DFT results

Q: What does PET-OMat-S (machine-learned potential) give for Heusler Ni2MnSb (space group #225)?
A: The unit cell volume (Z = 4) is 221.6 Å³ and the volume per atom is 13.85 Å³.

Task: estimate the r2SCAN result for Li2TeF6 (space group #149).
Answer: volume of the unit cell 105.8 Å³, number of atoms in the cell 9 and volume per atom 11.75 Å³